Simulation summary

Calculations on SnSc4GeN (Cmcm, no. 63) with r²SCAN yield an energy above hull of 51 meV/atom, a cohesive energy of 5.17 eV/atom, a states at Fermi level of 0.71 per eV per atom, an unenhanced Sommerfeld coefficient of 11.62 mJ/(mol K²), a density of 4.72 g/cm³ and a formation energy with spin-orbit coupling of -1.169 eV/atom.
With r2SCAN+rVV10, we obtain for Bi8AuIr3 (R-3, no. 148) an energy above hull of 58 meV/atom, a cohesive energy of 3.91 eV/atom, a states at Fermi level of 0.62 per eV per atom, an unenhanced Sommerfeld coefficient of 17.5 mJ/(mol K²), a density of 13.36 g/cm³ and a formation energy with spin-orbit coupling of 0.054 eV/atom.
Calculations on FeSc2C2 (Pnma, no. 62) with r²SCAN yield an energy above hull of 70 meV/atom, a cohesive energy of 6.00 eV/atom, a states at Fermi level of 0.35 per eV per atom, an unenhanced Sommerfeld coefficient of 4.10 mJ/(mol K²) and a density of 4.37 g/cm³.
Calculations on InPt2Sr2 (Immm, no. 71) with r²SCAN yield an energy above hull of 42 meV/atom, a cohesive energy of 4.35 eV/atom, a states at Fermi level of 0.50 per eV per atom, an unenhanced Sommerfeld coefficient of 5.95 mJ/(mol K²), a density of 8.96 g/cm³ and a formation energy with spin-orbit coupling of -0.845 eV/atom.
With r²SCAN, we obtain for InY3O (P63/mmc, no. 194) an energy above hull of 26 meV/atom, a cohesive energy of 5.08 eV/atom, a states at Fermi level of 0.49 per eV per atom, an unenhanced Sommerfeld coefficient of 5.85 mJ/(mol K²) and a density of 5.89 g/cm³.
With r²SCAN, we obtain for GaHf (Pbcm, no. 57) an energy above hull of 29 meV/atom, a cohesive energy of 5.18 eV/atom, a states at Fermi level of 0.40 per eV per atom, an unenhanced Sommerfeld coefficient of 1.90 mJ/(mol K²), a density of 11.27 g/cm³ and a formation energy with spin-orbit coupling of -0.575 eV/atom.
With r²SCAN, we obtain for Fe2LaB2 (I4/mmm, no. 139) an energy above hull of 70 meV/atom, a cohesive energy of 5.37 eV/atom, a states at Fermi level of 0.45 per eV per atom, an unenhanced Sommerfeld coefficient of 5.35 mJ/(mol K²) and a density of 6.61 g/cm³.
Calculations on Al2IrCo (Fm-3m, no. 225) with r²SCAN yield an energy above hull of 0.0 meV/atom, a cohesive energy of 5.58 eV/atom, a states at Fermi level of 0.23 per eV per atom, an unenhanced Sommerfeld coefficient of 2.12 mJ/(mol K²), a density of 10.04 g/cm³ and a formation energy with spin-orbit coupling of -0.805 eV/atom.
With r²SCAN, we obtain for Ni6Y5 (Cmmm, no. 65) an energy above hull of 7 meV/atom, a cohesive energy of 4.78 eV/atom, a states at Fermi level of 0.71 per eV per atom, an unenhanced Sommerfeld coefficient of 18.4 mJ/(mol K²) and a density of 6.24 g/cm³.
Calculations on Y8C3NSe4 (R-3m, no. 166) with r²SCAN yield an energy above hull of 4 meV/atom, a cohesive energy of 5.98 eV/atom, a states at Fermi level of 0.15 per eV per atom, an unenhanced Sommerfeld coefficient of 5.9 mJ/(mol K²) and a density of 5.64 g/cm³.
With r²SCAN, we obtain for CrCe8S17 (C2/m, no. 12) an energy above hull of 18 meV/atom, a cohesive energy of 5.28 eV/atom, a states at Fermi level of 0.44 per eV per atom, an unenhanced Sommerfeld coefficient of 27.3 mJ/(mol K²) and a density of 4.83 g/cm³.
Calculations on UMgRb2Te4 (P2/m, no. 10) with r2SCAN+rVV10 yield an energy above hull of 27 meV/atom, a cohesive energy of 3.59 eV/atom, a states at Fermi level of 0.28 per eV per atom, an unenhanced Sommerfeld coefficient of 5.28 mJ/(mol K²), a density of 5.43 g/cm³ and a formation energy with spin-orbit coupling of -1.150 eV/atom.
Calculations on Re2RaO6 (Cmmm, no. 65) with r²SCAN yield an energy above hull of 40 meV/atom, a cohesive energy of 5.77 eV/atom, a states at Fermi level of 0.32 per eV per atom, an unenhanced Sommerfeld coefficient of 6.84 mJ/(mol K²), a density of 9.10 g/cm³ and a formation energy with spin-orbit coupling of -2.034 eV/atom.
With r²SCAN, we obtain for In2Pt9Fe (P4/mmm, no. 123) an energy above hull of 0.0 meV/atom, a cohesive energy of 5.44 eV/atom, a states at Fermi level of 0.65 per eV per atom, an unenhanced Sommerfeld coefficient of 18.2 mJ/(mol K²), a density of 18.01 g/cm³ and a formation energy with spin-orbit coupling of -0.359 eV/atom.
With r²SCAN, we obtain for Co3Ni3Se8 (R-3m, no. 166) an energy above hull of 0.0 meV/atom, a cohesive energy of 3.83 eV/atom, a states at Fermi level of 0.48 per eV per atom, an unenhanced Sommerfeld coefficient of 15.8 mJ/(mol K²) and a density of 6.85 g/cm³.
With r²SCAN, we obtain for Al2Pd4ScY (P-6m2, no. 187) an energy above hull of 23 meV/atom, a cohesive energy of 4.91 eV/atom, a states at Fermi level of 0.57 per eV per atom, an unenhanced Sommerfeld coefficient of 10.64 mJ/(mol K²) and a density of 7.14 g/cm³.
With r²SCAN, we obtain for Pt9NiMg2 (P4/mmm, no. 123) an energy above hull of 6 meV/atom, a cohesive energy of 5.38 eV/atom, a states at Fermi level of 0.92 per eV per atom, an unenhanced Sommerfeld coefficient of 26.0 mJ/(mol K²), a density of 17.35 g/cm³ and a formation energy with spin-orbit coupling of -0.426 eV/atom.
With r²SCAN, we obtain for CuVTi2 (P4/mmm, no. 123) an energy above hull of 38 meV/atom, a cohesive energy of 4.53 eV/atom, a states at Fermi level of 0.75 per eV per atom, an unenhanced Sommerfeld coefficient of 7.08 mJ/(mol K²) and a density of 5.77 g/cm³.
With r²SCAN, we obtain for CuTlF4 (I4/mcm, no. 140) an energy above hull of 73 meV/atom, a cohesive energy of 3.44 eV/atom, a states at Fermi level of 0.21 per eV per atom, an unenhanced Sommerfeld coefficient of 2.94 mJ/(mol K²), a density of 6.93 g/cm³ and a formation energy with spin-orbit coupling of -1.827 eV/atom.
Calculations on PtRhZr6 (R-3, no. 148) with r²SCAN yield an energy above hull of 74 meV/atom, a cohesive energy of 6.12 eV/atom, a states at Fermi level of 1.12 per eV per atom, an unenhanced Sommerfeld coefficient of 21.12 mJ/(mol K²), a density of 8.74 g/cm³ and a formation energy with spin-orbit coupling of -0.466 eV/atom.
With r²SCAN, we obtain for Ba2IrPd3Sn4 (P-4m2) an energy above hull of 19 meV/atom, a cohesive energy of 4.33 eV/atom, a states at Fermi level of 0.53 per eV per atom, an unenhanced Sommerfeld coefficient of 12.4 mJ/(mol K²), a density of 8.65 g/cm³ and a formation energy with spin-orbit coupling of -0.666 eV/atom.
Calculations on Y4InCBi (Cmcm) with r²SCAN yield an energy above hull of 59 meV/atom, a cohesive energy of 4.87 eV/atom, a states at Fermi level of 0.11 per eV per atom, an unenhanced Sommerfeld coefficient of 1.82 mJ/(mol K²), a density of 6.17 g/cm³ and a formation energy with spin-orbit coupling of -0.746 eV/atom.
Calculations on ScHfFe4 (F-43m) with r²SCAN yield an energy above hull of 0.0 meV/atom, a cohesive energy of 5.06 eV/atom, a states at Fermi level of 0.35 per eV per atom, an unenhanced Sommerfeld coefficient of 4.92 mJ/(mol K²), a density of 8.54 g/cm³ and a formation energy with spin-orbit coupling of -0.225 eV/atom.
With r²SCAN, we obtain for CoFeY (Imma, no. 74) an energy above hull of 72 meV/atom, a cohesive energy of 4.58 eV/atom, a states at Fermi level of 0.51 per eV per atom, an unenhanced Sommerfeld coefficient of 3.57 mJ/(mol K²) and a density of 7.00 g/cm³.
With r²SCAN, we obtain for Pt3Pd3V (P63/m, no. 176) an energy above hull of 27 meV/atom, a cohesive energy of 5.14 eV/atom, a states at Fermi level of 0.71 per eV per atom, an unenhanced Sommerfeld coefficient of 11.69 mJ/(mol K²), a density of 15.39 g/cm³ and a formation energy with spin-orbit coupling of -0.278 eV/atom.
With r²SCAN, we obtain for Ru5Hf2B2Sb (P4/mbm, no. 127) an energy above hull of 0.0 meV/atom, a cohesive energy of 6.59 eV/atom, a states at Fermi level of 0.29 per eV per atom, an unenhanced Sommerfeld coefficient of 6.8 mJ/(mol K²), a density of 12.15 g/cm³ and a formation energy with spin-orbit coupling of -0.675 eV/atom.
With r²SCAN, we obtain for CoNi2 (I4/mmm) an energy above hull of 6 meV/atom, a cohesive energy of 4.69 eV/atom, a states at Fermi level of 0.76 per eV per atom, an unenhanced Sommerfeld coefficient of 5.34 mJ/(mol K²) and a density of 9.24 g/cm³.
With r²SCAN, we obtain for IrSc6Te2 (P-62m, no. 189) an energy above hull of 8 meV/atom, a cohesive energy of 4.89 eV/atom, a states at Fermi level of 0.93 per eV per atom, an unenhanced Sommerfeld coefficient of 19.80 mJ/(mol K²), a density of 5.98 g/cm³ and a formation energy with spin-orbit coupling of -0.906 eV/atom.
With r2SCAN+rVV10, we obtain for RuLa3Te (Pnma, no. 62) an energy above hull of 10 meV/atom, a cohesive energy of 5.28 eV/atom, a states at Fermi level of 0.81 per eV per atom, an unenhanced Sommerfeld coefficient of 9.50 mJ/(mol K²), a density of 7.11 g/cm³ and a formation energy with spin-orbit coupling of -0.900 eV/atom.
With r²SCAN, we obtain for IrY3Si3 (C2/m, no. 12) an energy above hull of 0.0 meV/atom, a cohesive energy of 5.79 eV/atom, a states at Fermi level of 0.49 per eV per atom, an unenhanced Sommerfeld coefficient of 7.98 mJ/(mol K²), a density of 6.38 g/cm³ and a formation energy with spin-orbit coupling of -1.001 eV/atom.
Calculations on Zn3CaSr (Cmcm, no. 63) with r²SCAN yield an energy above hull of 25 meV/atom, a cohesive energy of 1.90 eV/atom, a states at Fermi level of 0.73 per eV per atom, an unenhanced Sommerfeld coefficient of 8.60 mJ/(mol K²) and a density of 4.22 g/cm³.
Calculations on MgSrBa2O (P4/mmm, no. 123) with r2SCAN+rVV10 yield an energy above hull of 86 meV/atom, a cohesive energy of 3.37 eV/atom, a states at Fermi level of 0.45 per eV per atom, an unenhanced Sommerfeld coefficient of 5.30 mJ/(mol K²) and a density of 4.08 g/cm³.